Computed values

With r2SCAN, we obtain for Al4O2Se3 in C2/m, #12 a mean distance from the O site to its 4 nearest neighbours of 1.996 Å.